Calculated properties

Compound & Functional & Remark & Cahill-Pohl minimum thermal conductivity at 300 K [W/(m K)] & Cahill-Pohl minimum thermal conductivity at high temperature [W/(m K)] & Longitudinal speed of sound [km/s] & Transverse speed of sound [km/s] \\
\hline
amorphous Hf$_{18.4}$Zr$_{12.5}$Al$_{5.9}$O$_{48.7}$N$_{14.6}$ & r2SCAN+rVV10 & a learned potential made the glass & 1.0 & 1.2 & 5.49 & 2.81 \\
amorphous Sn63Zn26In11 oxide & r2SCAN+rVV10 & a learned potential made the glass & 0.96 & 1.1 & 5.19 & 2.64 \\
amorphous germanium-tellurium-selenium (43 at.% Ge, 21 at.% Te and 36 at.% Se) & r2SCAN+rVV10 & a learned potential made the glass; its conductivities tend to be high & 0.30 & 0.31 & 2.49 & 1.37 \\
amorphous Al-La-Si-Zr-O (cation ratio Al:La:Si:Zr = 32:31:25:12) & r2SCAN+rVV10 & a learned potential made the glass & 0.95 & 1.1 & 5.31 & 2.81 \\
amorphous Ge5Se95 & r2SCAN+rVV10 & a learned potential made the glass; its conductivities tend to be high & 0.22 & 0.23 & 1.94 & 1.03 \\
amorphous antimony-selenium (58 at.% Sb and 42 at.% Se) & r2SCAN+rVV10 & a learned potential made the glass; its conductivities tend to be high & 0.28 & 0.29 & 2.41 & 1.33 \\
amorphous Sn-Ga-Si-O (cation ratio Sn:Ga:Si = 55:25:20) & r2SCAN+rVV10 & a learned potential made the glass & 1.0 & 1.2 & 5.46 & 2.90 \\
amorphous Si$_{26.1}$Mg$_{17.4}$O$_{30.5}$N$_{26}$ & r2SCAN+rVV10 & a learned potential made the glass & 1.4 & 1.9 & 8.02 & 4.50 \\
amorphous Hf59Zr35Ba6 oxide & r2SCAN+rVV10 & a learned potential made the glass & 0.91 & 1.0 & 4.97 & 2.52 \\
amorphous Si$_{30.3}$La$_{5.7}$Zr$_{1.9}$O$_{40.4}$N$_{21.7}$ & r2SCAN+rVV10 & a learned potential made the glass & 1.2 & 1.4 & 6.52 & 3.67 \\
amorphous Bi44Te56 oxide & r2SCAN+rVV10 & a learned potential made the glass & 0.49 & 0.51 & 2.81 & 1.58 \\
amorphous Si64N31H5 at 2.608 g/cm³ & r2SCAN+rVV10 & a learned potential made the glass & 1.3 & 1.7 & 8.55 & 4.90 \\
amorphous InGaZnO$_4$ & r2SCAN+rVV10 & a learned potential made the glass & 0.94 & 1.1 & 5.06 & 2.54 \\
amorphous silicon-arsenic-tellurium-selenium (24 at.% Si, 30 at.% As, 26 at.% Te and 20 at.% Se) & r2SCAN+rVV10 & a learned potential made the glass; its conductivities tend to be high & 0.28 & 0.29 & 2.44 & 1.33 \\
amorphous Si$_{0.873}$N$_{0.127}$:H (37 at.% H, ρ = 2.264 g/cm³) & r2SCAN+rVV10 & a learned potential made the glass & 1.3 & 1.6 & 7.37 & 4.04 \\
amorphous Ge5Te88Se7 & r2SCAN+rVV10 & a learned potential made the glass; its conductivities tend to be high & 0.23 & 0.23 & 2.17 & 1.15 \\
amorphous Ta-Ti-Hf-O (cation ratio Ta:Ti:Hf = 75:14:11) & r2SCAN+rVV10 & a learned potential made the glass & 0.80 & 0.86 & 4.11 & 2.27 \\
amorphous Si$_{0.457}$C$_{0.543}$:H (30 at.% H, ρ = 2.002 g/cm³) & r2SCAN+rVV10 & a learned potential made the glass & 1.5 & 2.0 & 8.09 & 5.06 \\
amorphous Hf-Al-Ti-O (cation ratio Hf:Al:Ti = 70:21:9) & r2SCAN+rVV10 & a learned potential made the glass & 0.98 & 1.1 & 5.10 & 2.66 \\
amorphous germanium-selenium-sulfur (29 at.% Ge, 46 at.% Se and 25 at.% S) & r2SCAN+rVV10 & a learned potential made the glass; its conductivities tend to be high & 0.27 & 0.28 & 2.26 & 1.27 \\
amorphous La61Hf34Ta5 oxide & r2SCAN+rVV10 & a learned potential made the glass & 0.79 & 0.86 & 4.61 & 2.33 \\
amorphous Ga-doped SnO$_2$ (20 cation % Ga) & r2SCAN+rVV10 & a learned potential made the glass & 0.98 & 1.1 & 5.32 & 2.72 \\
amorphous B78H12Si10 at 2.146 g/cm³ & r2SCAN+rVV10 & a learned potential made the glass & 1.8 & 3.0 & 10.5 & 6.39 \\
amorphous SiC$_{0.085}$N$_{0.61}$ (ρ = 2.618 g/cm³) & r2SCAN+rVV10 & a learned potential made the glass & 1.4 & 1.8 & 8.76 & 5.18 \\
amorphous Si-K-Mg-O (cation ratio Si:K:Mg = 61:30:9) & r2SCAN+rVV10 & a learned potential made the glass; the cells have voids & 0.83 & 0.91 & 4.82 & 2.78 \\
amorphous Si oxynitride with 48% N & r2SCAN+rVV10 & a learned potential made the glass & 1.4 & 1.9 & 8.34 & 4.83 \\
amorphous IZO (In:Zn = 61:39) & r2SCAN+rVV10 & a learned potential made the glass & 0.89 & 1.0 & 4.99 & 2.44 \\